Calculations on the niobium iron germanide NbFeGe [No. 62] with DFT (r2SCAN) yield a DOS at the Fermi level of 0.47 per eV per atom.